DFT results

At the hybrid DFT (HSE06) level, Ga3AlAsSb2P (space group Pm) shows an E_form of -0.4 eV/atom.

At the r²SCAN+U+rVV10 level, NaAgVBr6 (space group C2) shows a V–Br nearest-neighbor distance of 2.46 Å, an Ag–Br nearest-neighbor distance of 2.62 Å and a Na–Br nearest-neighbor distance of 2.92 Å.

According to revTPSS, Mg4RuAg3 (space group P4/mmm) has an E_form of -0.1 eV/atom.

At the r²SCAN+rVV10 level, Br1 F1 Ge1 (space group No. 11) shows an electron m* at 3° relative to the c axis of 0.15 m_e, an effective mass of electrons along the crystallographic b axis of 1.1 m_e and a conduction-band effective mass 3° off the bc-plane normal of 1.6 m_e.

At the optB88-vdW level, Ni1 Ti1 Y1 (space group No. 62) shows a near-Fermi-level density of states (DOS, window half-width ≈ 0.4 eV) of 1.074 states/eV per atom.

At the r²SCAN+rVV10 level, Bi1 Br1 Se1 (space group No. 62) shows a Bader volume averaged over Bi sites of 24.3 Å^3, a Bader volume averaged over Se sites of 29.9 Å^3 and a Bader volume averaged over Br sites of 35.1 Å^3.

At the DFT (r2SCAN) level, Al4 Nb1 Ti5 (space group No. 123) shows a R(450 nm) of 53 %, a R(550 nm) of 57 %, a R(633 nm) of 58 % and a R(650 nm) of 58 %.

At the r²SCAN+rVV10 level, the (100) face of O6 Sn5 (space group No. 14) (top layer Sn, then O, O, Sn and O, from the bulk band edges) shows a surface ionization potential of 5.0 eV.

At the DFT (r2SCAN) level, Ca2CuO2F2 (space group I4/mmm) shows an AFM ordering temperature (TN) of 171 K, a mean-field ordering temperature of 377 K, a Curie–Weiss θ of -342 K, a width of the magnon spectrum of 567 meV and a maximum spin-wave velocity of 160 km/s.

According to r²SCAN with HSE06 band edges, the point defect La_{Ga} in Ga4 La1 Na1 S8 (space group No. 70) (Wyckoff position 32h (0.09, 0.3, 0.25)) has an unpaired-electron count n_unp at a net charge of +1 of 1 and an unpaired-electron count n_unp at a net charge of 0 of 0.00.

According to DFT (PBEsol), Zr2InN (space group R-3m) has a softest optical mode frequency at q = 0 (negative if unstable) of 89.87 1/cm.

According to DFT (r2SCAN), Pd3CuAu2 (space group Cmmm) has a density of electronic states at εF of 0.49 per eV per atom.

At the r²SCAN+rVV10 shifted to the HSE06 gap level, Ag2 I4 Po1 (space group No. 87) shows a n⊥c (λ = 589 nm) of 3.08 and a refractive index along the c axis at 589 nm of 2.30.

At the DFT (r2SCAN) level, the neutral point defect V_{Si} in Ti₃SiC₂ MAX phase (μ_Si at the Si-rich limit) shows a defect formation energy of 2.0 eV.

At the DFT (r2SCAN) level, Ni5CuAl2 (space group I4/mmm) shows an unscreened Drude plasma energy of 3.89 eV, a lowest principal unscreened plasma frequency of 3.73 eV, a lowest plasmon excitation energy of 19.17 eV, a negative of the ratio of the real to the imaginary part of the permittivity at 633 nm of 0.46, a solar absorptance of an opaque sample of 35 % and a luminous transmittance of a 10 nm thick film of 22 %.

According to PET-OMat-S (machine-learned potential), Co1 Ni4 Pd1 (space group No. 65) ((001) plane strained biaxially by +2.25%, remaining dimensions unchanged) has a softest optical mode frequency at q = 0 (negative if unstable) of 126.9 1/cm.